Simulation summary

At the HSE06 + SOC level, n-type conduction in B2 Ir5 Sc2 Si1 [P4/mbm, No. 127] shows a Seebeck coefficient at 600 K (doping 1e+18 per cm³) of -31 μV/K, a Seebeck coefficient at 600 K (doping 1e+19 per cm³) of -31 μV/K, a Seebeck coefficient at 600 K (doping 1e+20 per cm³) of -30 μV/K and a Seebeck coefficient at 600 K (doping 1e+21 per cm³) of -25 μV/K.

According to HSE06 + SOC, p-type transport in B5 Be6 Cs1 Na2 O15 [C2, No. 5] (remark: The holes are so heavy that they may hop rather than move in bands, which the calculation assumes) has a Seebeck coefficient at 600 K (doping 1e+18 per cm³) of 812 μV/K, a Seebeck coefficient at 600 K (doping 1e+19 per cm³) of 613 μV/K, a Seebeck coefficient at 600 K (doping 1e+20 per cm³) of 415 μV/K and a Seebeck coefficient at 600 K (doping 1e+21 per cm³) of 220 μV/K.